When Cu2Cr3GeS8 (R-3m, no. 166) (at a temperature of 600 K) is calculated with r²SCAN, the median MFP of heat-carrying phonons is 92 nm, the median vg of heat-carrying phonons is 3.1 km s⁻¹ and the median phonon lifetime (heat-carrying modes) is 21 ps.
We ran r²SCAN on CaBi2O6 (calcium bismuth oxide) (P-31m, no. 162) (at a temperature of 600 K) and found that its median MFP of heat-carrying phonons is 16 nm, its median vg of heat-carrying phonons is 2.3 km s⁻¹ and its median phonon lifetime (heat-carrying modes) is 5.9 ps.
When YMoN3 (yttrium molybdenum nitride) (Pmc21, no. 26) (at a temperature of 600 K) is calculated with r²SCAN, the median MFP of heat-carrying phonons is 10 nm, the median vg of heat-carrying phonons is 3.3 km s⁻¹ and the median phonon lifetime (heat-carrying modes) is 3.0 ps.
We ran r²SCAN on Pb3O4 (lead oxide) (Pbam, no. 55) (at a temperature of 300 K) and found that its median MFP of heat-carrying phonons is 6.9 nm, its median vg of heat-carrying phonons is 1.6 km s⁻¹ and its median phonon lifetime (heat-carrying modes) is 4.4 ps.